(N2H6)Br2·2H2O in P21/c / r²SCAN+rVV10 / energy above hull 87 meV/atom / cohesive energy 3.26 eV/atom / density 2.34 g/cm³
barium lanthanum sulfide (Ba5LaS6) in C2/m, #12 / r²SCAN+rVV10 / states at the Fermi level 0.23 per eV per atom
Cu6SnWS8 in F-43m, S vacancy, site 16e at 0.38 0.38 0.38, in the growth that favours it most / r²SCAN with HSE06 band edges (remark: further charges may be stable) / formation energy with Fermi level at valence band top (charge 0) 1.35 eV
HfV6Sn4 in R-3m / r2SCAN / plasma frequency 2.20 eV / rms Fermi velocity 2.75 ×10⁵ m/s / resistivity times mean free path 30.0 ×10⁻¹⁶ Ω m² / lowest plasma frequency 1.57 eV / highest plasma frequency 2.45 eV / resistivity times mean free path along best axis 24.7 ×10⁻¹⁶ Ω m²